Simulation summary

P41212 TeO2(101) on P-4m2 HgCdTe2(001) [zincblende (100)] | r²SCAN+rVV10 | work of separation (WoS): 0.36 J/m^2 | shortest interfacial contact distance: 2.48 Å
Mg7Zn2Al2 (C2/m, no. 12) | r²SCAN | L*: 94 | color coordinate a*: 0.00 | CIELAB b*: 0.00 | chroma C*: 0.00
Ba5SiO4Br6(12-1) (C2/c, no. 15), Si termination above BaOBr2 | r²SCAN+rVV10 | E_surf: 0.62 J/m^2
SrIrTeO6 (P312) | HSE | calculated band-gap energy: 1.75 eV
Mg8Pt4B (Fd-3m, no. 227) | r²SCAN | real part ε_1 of the complex permittivity for 633 nm light: -8.4 | imaginary part of the dielectric function at 633 nm: 21
Ga2TeSeS (Cc, no. 9) | r²SCAN+rVV10 | shear elastic modulus: 21.1 GPa | Young's modulus E: 52.1 GPa | Poisson's ratio: 0.24 | mass per unit volume: 4.77 g/cm³ | bulk modulus B: 32.2 GPa | universal elastic anisotropy index: 0.36
Sc5SbS4 (Immm, no. 71) | the RPA on the volume (on r²SCAN's orbitals) | volume in the random-phase approximation: 19.08 Å3/atom
UMoO6 (P21/c, no. 14), temperature: 300 | Boltzmann equation in PET-OMat, on a structure that the potential relaxed and DFT didn't | coherence fraction κ_C/κ_L at 300 K (MLIP, BTE): 40.74 % | four-phonon scattering fraction for heat-carrying phonons at 300 K (BTE, MLIP): 28.4 % | Λ_50 at 300 K (phonon BTE, MLIP): 3.3 nm | κ_lat (a axis, 300 K, MLIP-BTE): 1.12 W m-1 K-1 | b-axis lattice thermal conductivity at 300 K (machine-learned interatomic potential, phonon BTE): 0.57 W m-1 K-1 | phonon thermal conductivity along the c axis at 300 K from the BTE with an ML potential: 0.97 W m-1 K-1
CsAgAl2Cl8 (P-3, no. 147) | HSE | calculated band-gap energy: 5.38 eV
LiCrMo2O8 (P-1, no. 2) | r²SCAN+U | bulk-to-shear modulus ratio: 1.92 | longitudinal speed of sound: 5.09 km s⁻¹ | S-wave velocity V_S: 2.82 km s⁻¹ | Debye velocity: 3.14 km s⁻¹ | T_Debye: 398 K | glass limit of κ_lat: 1.1 W m-1 K-1
Cu2GaAlSe2S2 (C2, no. 5), N replacing Se | r²SCAN with HSE06 band edges (remark: further charges may be stable) | number of unpaired electrons per defect of charge 0: 1 | number of unpaired electrons per defect of charge -1: 0.00
C17H17ClN2O (P-1) | r²SCAN+rVV10 | effective mass of holes at an angle of 13° to [1−1−1]: 6.2 m_e | effective mass of holes at an angle of 25° to [11−1]: 16 m_e | hole mass 28° off the a-axis: 30 m_e
Ti2MoCu(110) (P4/mmm, no. 123), 4.5 Å film | r²SCAN | work function φ: 4.29 eV
ZrAu2Zn (Fm-3m, no. 225) | r²SCAN | ⟨q_Bader⟩(Zr): 1.80 e | ⟨q_Bader⟩(Au): -1.09 e | ⟨q_Bader⟩(Zn): 0.37 e
WS2 (Pnnm, no. 58) | r²SCAN+rVV10 | net magnetic moment μ: 0.00 μ_B/atom
β-Ga2O3 (C2/m), Pt on Ga's site, site 4i at 0.34 0 0.19 | HSE (remark: further charges may be stable) | ε(2+/1+) − E_v: 0.05 eV | E_c − ε(2+/1+): 4.16 eV | ε(1+/0) − E_v: 3.48 eV | E_c − ε(1+/0): 0.72 eV | ε(0/1-) − E_v: 4.08 eV | E_c − ε(0/1-): 0.13 eV
SrCaFe(PO4)2 (P-1, no. 2), at 300 K | r²SCAN+U | wavenumber below which vibrational modes carry 50% of the heat current: 53 1/cm | wavenumber below which vibrational modes carry 90% of the heat current: 167 1/cm
La4Cu (I4/m) | r²SCAN | C11: 49.4 GPa | C12: 19.2 GPa | C13: 16.8 GPa | C33: 62.6 GPa | C44: 16.5 GPa | C66: 17.7 GPa
GdMo5O8(001) (P21/c, no. 14) | r²SCAN | E_surf: 1.40 J/m^2
BaAgCu2Cl6 (P-1, no. 2) | r²SCAN+U+rVV10 | average volume of silver atoms by Bader partitioning: 17.8 Å³ | average volume of barium atoms by Bader partitioning: 27.7 Å³ | average volume of copper atoms by Bader partitioning: 17.1 Å³ | average volume of chlorine atoms by Bader partitioning: 30.7 Å³
VMoCr2 (P4/mmm, no. 123) | r²SCAN | absorptive part of the interband relative permittivity at 0.5 eV: 33 | absorptive part of the interband relative permittivity at 0.75 eV: 21 | absorptive part of the interband relative permittivity at 1 eV: 23 | absorptive part of the interband relative permittivity at 1.25 eV: 20 | absorptive part of the interband relative permittivity at 1.5 eV: 22 | absorptive part of the interband relative permittivity at 2 eV: 35
SrCaAl4O8 (Imm2, no. 44) | HSE | calculated largest energy gap near the Fermi level: 6.051 eV | calculated energy gap between occupied and unoccupied states: 6.051 eV
Ni3MoO6 (P21/c) | r²SCAN+U | largest local moment: 1.66 μB | magnetisation μ_0M: 0.00 T | E(lowest non-FM order) − E(FM): -32 meV per magnetic atom
Sn2TeI2 (R-3m) | r²SCAN+rVV10 shifted to the HSE06 gap | ordinary index n_o at 589 nm (E ⊥ c): 4.81 | RI at 589 nm (along c): 4.59